DFT results

Rb4MnBr6 [R-3c], at 300 K
functional: r2SCAN+U+rVV10
cubic anharmonicity of the forces at classical thermal amplitudes as a percentage of the harmonic term: 29
Γ_4ph as a percentage of Γ_total for heat-carrying phonons: 11
Wigner coherence term as a percentage of total κL: 37